Formula; Space group; Method; Result
tetragonal C; I4/mmm; HSE06+D3(BJ); cell volume (4 atoms) 28.10 Å³
tetragonal NaZrIr5Si2; P4/mmm; r2SCAN meta-GGA; "cell volume (Z = 1) 143.4 Å³; volume per atom 15.93 Å³"
CrWO5; P4/n; PBE+U; "cell volume 181.9 Å³; number of atoms in the cell 14; volume per atom 12.99 Å³"
tetragonal TiNb2AuN; P4/mmm; r2SCAN meta-GGA; "cell volume 74.30 Å³; number of atoms in the cell 5"